Formula, Space group, Functional, Result
In3Sc2Au2Zn, "P-4m2, no. 115", DFT-PBEsol, unit-cell volume (Z = 1) 154.8 Å³; volume per atom 19.35 Å³
InGa4YN6, "Cm, no. 8", PET-OMAD-S (machine-learned potential), unit-cell volume 311.6 Å³; number of atoms in the cell 24